Calculated properties

Within evGW0 from r2SCAN, wurtsalt ZnZrN2 is found to have a minimum direct band gap (evGW0) of 3.97 eV.